First-principles data

| Compound | Space group | Method | Wavelength (dip in reflectance) [nm] | Reflectance (dip in reflectance) [%] |
|---|---|---|---|---|
| ScB2C2 | Pbam | r2SCAN | 510 | 23 |
| La3Ir4Si4 | Immm | r2SCAN | 510 | 42 |
| CaGaGe | P63/mmc | r2SCAN | 420 | 47 |
| La2RhPtP2 | P-6m2 | r2SCAN | 530 | 30 |